Computed values

With r²SCAN, we obtain for monoclinic LaTaO4 (at 300 K) a median speed of heat-carrying phonons along the lowest-κ direction of 1.4 km/s and a median lifetime of phonons carrying heat along the worst-conducting direction of 3.8 ps. With r²SCAN, we obtain for KGeON (No. 29) (at 300 K) a median speed of heat-carrying phonons along the lowest-κ direction of 1.8 km/s and a median lifetime of phonons carrying heat along the worst-conducting direction of 8.1 ps. With r2SCAN+rVV10, we obtain for BaIn2P2 (No. 11) (at 300 K) a median speed of heat-carrying phonons along the lowest-κ direction of 1.0 km/s and a median lifetime of phonons carrying heat along the worst-conducting direction of 20 ps. With r2SCAN+rVV10, we obtain for ScPSe2S2 (No. 2) (at 300 K) a median speed of heat-carrying phonons along the lowest-κ direction of 1.2 km/s and a median lifetime of phonons carrying heat along the worst-conducting direction of 25 ps. Calculations on LaInO3 (No. 11) (at 300 K) with r²SCAN yield a median speed of heat-carrying phonons along the lowest-κ direction of 1.6 km/s and a median lifetime of phonons carrying heat along the worst-conducting direction of 16 ps. With r²SCAN, we obtain for CsLuW2O8 (P2/c) (at 300 K) a median group velocity of heat-carrying phonons along the direction of highest thermal conductivity of 1.5 km/s and a τ_median of heat carriers along the axis of largest κ of 3.7 ps. Calculations on SbB3O6 (No. 5) (at 600 K) with r²SCAN yield a median group velocity of heat-carrying phonons along the direction of highest thermal conductivity of 3.3 km/s. With r²SCAN, we obtain for MoO3 (No. 176) (at 600 K) a median group velocity of heat-carrying phonons along the direction of highest thermal conductivity of 3.1 km/s and a τ_median of heat carriers along the axis of largest κ of 1.4 ps. Calculations on CaN (No. 12) (at 300 K) with r²SCAN yield a median speed of heat-carrying phonons along the lowest-κ direction of 2.2 km/s and a median lifetime of phonons carrying heat along the worst-conducting direction of 7.3 ps. With r2SCAN+U, we obtain for Cr(BF4)2 (No. 15) (at 300 K) a median speed of heat-carrying phonons along the lowest-κ direction of 1.1 km/s and a median lifetime of phonons carrying heat along the worst-conducting direction of 2.3 ps. With r²SCAN, we obtain for Sr2Mn3Sb2O2 (No. 139) (at 300 K) a median speed of heat-carrying phonons along the lowest-κ direction of 1.7 km/s and a median lifetime of phonons carrying heat along the worst-conducting direction of 21 ps. With r²SCAN, we obtain for melanothallite (Cu2OCl2) (at 300 K) a median group velocity of heat-carrying phonons along the direction of highest thermal conductivity of 2.0 km/s and a τ_median of heat carriers along the axis of largest κ of 6.8 ps.